Computed values

Zr3C2N (P-3m1, no. 164) | DFT-r2SCAN | conventional cell volume (6 atoms) 76.56 Å³ | volume per atom 12.76 Å³
ZrTe2 (C2/m, no. 12) | DFT-r2SCAN | conventional cell volume (Z = 6) 575.3 Å³
ordered Cd0.25Zn0.75O (R3m, no. 160) | SevenNet-l3i5 (machine-learned potential) | conventional cell volume (hexagonal axes) 322.9 Å³ | number of atoms in the cell 24 | volume per atom 13.45 Å³
BeTe (F-43m, no. 216) | GFN1-xTB (tight binding) | conventional cell volume (Z = 4) 171.4 Å³ | volume per atom 21.42 Å³
Na2KP (Pmmn, no. 59) | DFT-HSE06 | conventional cell volume (Z = 2) 224.2 Å³
AlGaP2 (Pmm2, no. 25) | DFT-r2SCAN | conventional cell volume 245.0 Å³ | number of formula units Z 3
LuRh3C (Pm-3m) | DFT-r2SCAN | conventional cell volume (5 atoms) 70.54 Å³
NiPd2Sb4 (C2/m) | DFT-r2SCAN | conventional cell volume 292.5 Å³ | number of formula units Z 2
In3GaAs4 (P-43m) | revPBE+D3 | conventional cell volume (8 atoms) 223.3 Å³
Hf4S5TeSe2 (Cm, no. 8) | DFT-PBEsol | conventional cell volume 567.8 Å³ | number of atoms in the cell 24
Al2GaP3 (I-4m2, no. 119) | DFT-PBEsol | conventional cell volume (Z = 2) 244.2 Å³
RbCdSb (P4/nmm) | r2SCAN+rVV10 | conventional cell volume (6 atoms) 201.2 Å³
TiTa2C2 (Immm) | HSEsol+SOC | conventional cell volume 123.9 Å³ | number of atoms in the cell 10 | volume per atom 12.39 Å³
TlNaFr2F6 (Fm-3m, no. 225) | r2SCAN+D4+SOC | conventional cell volume (40 atoms) 746.1 Å³ | volume per atom 18.65 Å³
GaCd2CuO4 (I-42m, no. 121) | MACE-MPA-0 (machine-learned potential) | conventional cell volume 230.3 Å³ | number of formula units Z 2
Ti4NbZr3Si8 (Pmm2, no. 25) | DFT-PBE | conventional cell volume (Z = 1) 257.5 Å³
Au6PdAg (I4/mmm, no. 139) | DFT-HSE06 | conventional cell volume (16 atoms) 275.4 Å³
RhLiRb2Br6 (P-3m1, no. 164) | WC | conventional cell volume (Z = 1) 297.7 Å³
AlSr2Ge3 (Pnma, no. 62) | DFT-r2SCAN | conventional cell volume (Z = 4) 615.8 Å³
rock-salt YN (Fm-3m) | r2SCANh | conventional cell volume 117.0 Å³ | number of atoms in the cell 8
SnAg5 (R32, no. 155) | HSE12s | conventional cell volume (hexagonal axes) 337.1 Å³ | number of formula units Z 3 | volume per atom 18.73 Å³
CsKGe2H6 (Pm) | DFT-PBEsol | conventional cell volume 184.1 Å³ | number of formula units Z 1
BaHfO2 (R3m) | DFT-PBEsol | conventional cell volume (hexagonal axes) 236.1 Å³ | number of formula units Z 3 | volume per atom 19.67 Å³
Ti2WHf2C5 (R3m, no. 160) | DFT-PBEsol | conventional cell volume (hexagonal axes) 326.0 Å³ | number of formula units Z 3 | volume per atom 10.87 Å³